## Ta2NiOs3Rh2 (space group P4mm, no. 99)
DFT-r2SCAN results
unit cell volume: 114.5 Å³
number of atoms in the cell: 8
volume per atom: 14.31 Å³

## Au2In (space group P63/mmc, no. 194)
optB88-vdW results
cell volume V (Z = 2): 119.6 Å³